At the r2SCAN level, Sr₃Pd₂Pt₇ (R-3m) shows an E_hull of 0.0 meV/atom, a crystal binding energy relative to isolated atoms of 5.23 eV atom⁻¹, a total DOS at the Fermi energy of 0.53 per eV per atom, a bare linear specific-heat coefficient γ_b of 15.0 mJ/(mol K²), a calculated density of 13.27 g cm⁻³ and a SOC-corrected formation energy of -0.755 eV atom⁻¹.

At the r2SCAN level, Ag₄Zn₂Sn (I4/mmm) shows an E_hull of 117 meV/atom, a crystal binding energy relative to isolated atoms of 2.44 eV atom⁻¹, a total DOS at the Fermi energy of 0.29 per eV per atom, a bare linear specific-heat coefficient γ_b of 4.76 mJ/(mol K²), a calculated density of 8.92 g cm⁻³ and a SOC-corrected formation energy of 0.087 eV atom⁻¹.